First-principles data

Formula & Symmetry & Case & Method & Remark & Result \\
\hline
HfSnO$_{4}$ & I-4m2, #119 & Sn 3d, reference: white tin, in space group 141 & r²SCAN & - & VBM-referenced binding energy (BE) 484.13 eV; ΔBE -0.77 eV; initial-state contribution to the binding energy shift -2.63 eV; core-hole screening contribution to the binding energy shift 1.86 eV \\
ErPO$_{4}$ & I4$_{1}$/amd, #141 & - & vdW-DF2 & 4f levels left out & computed smallest direct gap 5.62 eV \\
I4/mmm TiH2(101) on Fm-3m Cu(111), fit 2 & - & - & r2SCAN+rVV10 & - & W$_{sep}$ 2.38 J/m2; smallest cross-interface atomic separation 1.71 Å; contact potential difference -0.891 eV \\
SrHClF2 & P21/m & - & HSE06 & - & computed E$_{gap}$ 7.05 eV \\
C$_{5}$H$_{5}$BF$_{4}$KNO & Pbcm, #57 & - & r2SCAN+rVV10 & - & averaged K self-IFC 52 N/m; averaged B self-IFC 555 N/m; averaged C self-IFC 781 N/m; averaged O self-IFC 536 N/m; averaged N self-IFC 607 N/m; averaged H self-IFC 242 N/m \\
Cu$_{2}$ZnO$_{4}$ & I4$_{1}$/a, #88 & (001) biaxial strain, ε = -1.2% & PET-MAD-S 1.6 (machine-learned potential) & - & atomic volume 9.5 Å³ per atom \\
Nb$_{4}$GaSi & I422, #97 & fixed Zr$_{4}$GaSi cell & r²SCAN & - & average nearest-neighbor distance 2.783 Å; mean distance between the niobium site and the 15 closest atoms 3.242 Å \\
Heusler ScPt$_{2}$Sn & - & - & r²SCAN & - & magnetic moment per atom 0.00 μB per atom \\
Pd$_{7}$Cd & Fm-3m, #225 & (110) biaxial strain, ε = +2.4% & vdW-DF3-opt1 & - & near-Fermi-level density of states (DOS, window half-width ≈ 0.2 eV) 1.455 states/eV per atom; strain energy 13.30 meV per atom; average in-plane stress (tensile positive) 6.138 GPa \\
TlNF & P21/c & - & r2SCAN+rVV10 & - & N–N nearest-neighbor distance 1.09 Å; nearest-neighbour Tl–F distance 2.42 Å \\
Sr$_{2}$In$_{2}$O$_{5}$(100) covered by Be(0001) & - & - & r2SCAN+rVV10 & - & smallest cross-interface atomic separation 1.56 Å \\
MnRhPtGa & F-43m, #216 & fixed MnRhPtAl cell & PET-OMat-S (machine-learned potential) & - & lowest Γ-point phonon frequency excluding acoustic modes (imaginary reported as negative) 128.8 cm^-1 \\
corundum (Al$_{2}$O$_{3}$) & - & F–H complex (F$_{\mathrm{O}}$–H$_{\mathrm{i}}$) & HSE06 & - & association energy for Fermi level in the middle of the gap (positive means attraction) -0.12 eV; association energy for Fermi level at the conduction band minimum (positive means attraction) 0.58 eV; association energy for neutral pair from neutral constituents (positive means attraction) 4.12 eV \\
Mg$_{2}$PdAu$_{5}$ & Pbam, #55 & - & r²SCAN & - & bare intraband plasma frequency ħω_p 5.73 eV; smallest principal Drude plasma energy ħω_p 5.34 eV; plasmonic quality factor −ε$_{1}$/ε$_{2}$ at 633 nm 1.0; fraction of incident sunlight absorbed by an opaque specimen 28 %; daylight transmittance of a 10 nm film 36 %; spectral width of the indefinite-permittivity range 0.00 eV \\
NbWV2S5Te3 & Pm & - & r2SCAN+D3(BJ) & - & magnetic moment per atom 0.24 μB per atom \\
Ir2Al9 & P21/c & - & r²SCAN & - & reflectance at 450 nm 57 %; reflectance at 550 nm 54 %; reflectance at 633 nm 55 %; reflectance at 650 nm 56 % \\
MgTiRhAl & F-43m, #216 & n-type conduction & r2SCAN+SOC & The undoped crystal's own electrons and holes change the coefficient by 10 μV/K or more up to 10¹⁸ per cm³ at 600 K and up to 10¹⁹ at 900 K, and the second set's often at heavier doping and lower temperature too. Those values, of which some even have their sign reversed, hang on the gap, and on giving electrons and holes the same relaxation time. HSE06 gives these bands a gap of 1.11 eV & Seebeck coefficient (1e+18 cm⁻³ doping, 300 K) -636 uV/K; Seebeck coefficient (1e+19 cm⁻³ doping, 300 K) -438 uV/K; Seebeck coefficient (1e+20 cm⁻³ doping, 300 K) -246 uV/K; Seebeck coefficient (1e+21 cm⁻³ doping, 300 K) -90 uV/K \\
ZrNb3C2N2 & P4/mmm & Ti substituting for Zr, 1 in 4 & r²SCAN & - & lattice parameter a 3.158 Å; cell parameter along the c axis 8.975 Å; mean dopant–neighbour distance over the 6 closest atoms 2.190 Å; change in cell volume per atom -1.447 % \\
Sc$_{2}$InN$_{3}$(100) & P4/nmm, #129 & t$_{film}$ = 9.6 Å & HSE06 & - & average nearest-neighbor distance 2.157 Å; z$_{max}$ − z$_{min}$ of the slab's atomic positions 8.107 Å; shortest interatomic distance 2.089 Å \\
TaOBrCl$_{2}$ & C2/m, #12 & - & r2SCAN+rVV10 & - & O NQCC (absolute value) 0.382 MHz; frequency of the uppermost O NQR line 0.108 MHz; principal component of the electric field gradient at the bromine site 17.6 ×10²¹ V/m²; asymmetry parameter η of the Br EFG tensor 0.63; Br NQCC (absolute value) 131 MHz; frequency of the uppermost Br NQR line 69.9 MHz \\
K$_{6}$Au$_{2}$HgO & C2/m, #12 & - & r²SCAN & - & plasma frequency ω$_{p}$ 1.89 eV; Fermi velocity v$_{F}$ (rms) 3.88 ×10⁵ m/s; bulk resistivity × electron mean free path 55.7 ×10⁻¹⁶ Ω m²; min. plasma freq. 1.54 eV; ω$_{p}$,max 2.08 eV; resistivity × MFP along the best axis 47.3 ×10⁻¹⁶ Ω m² \\
SnGeSiO$_{6}$ & P312, #149 & neutral O interstitial (O$_{\mathrm{i}}$), 27-atom supercell, elemental reference states & LAK & doubtful: it includes the strain energy of another functional's geometry & E$_{form}$ 4.12 eV \\
Sc3TlC & Pm-3m & (210) surface & r²SCAN & - & work function 3.27 eV \\
Zr2S & Pnnm & (100) surface, ending in half a plane of S over Zr, S, Zr, Zr, Zr, ZrS, Zr, Zr, ZrS, Zr, Zr, Zr, S, Zr and 2 S & r²SCAN & - & work function 3.97 eV \\